Simulation summary

Q: What does r2SCAN+rVV10 give for intermetallic Ba2Pd4InBi3 (P-4m2)?
A: The states at the Fermi level is 0.56 per eV per atom.

Task: estimate the DFT-r2SCAN result for intermetallic Pd3Sn (Pmmn).
Answer: states at the Fermi level 0.36 per eV per atom

Task: estimate the DFT-r2SCAN result for sodium mercury fluoride (Na3Hg2F8) (C2/m).
Answer: states at the Fermi level 0.41 per eV per atom

Task: estimate the DFT-r2SCAN result for Ti2CoIr2PdAl2 (P-4m2).
Answer: states at the Fermi level 0.44 per eV per atom

Task: estimate the DFT-r2SCAN result for intermetallic Sr2MnRh4Sn3 (P-4m2).
Answer: states at the Fermi level 0.43 per eV per atom

Task: estimate the DFT-r2SCAN result for intermetallic WMn4Al3 (P4/mmm).
Answer: states at the Fermi level 0.32 per eV per atom

Q: What does DFT-r2SCAN give for Zr2RuGa3 (P63/mmc)?
A: The states at the Fermi level is 0.53 per eV per atom.

Task: estimate the DFT-r2SCAN result for intermetallic Ba2Al7Sn (P-4m2).
Answer: states at the Fermi level 0.22 per eV per atom